{"formula": "Ag₃F₃MoO₃", "sg": "R3", "xc": "r2SCAN meta-GGA", "net magnetic moment μ [μB per atom]": 0.00}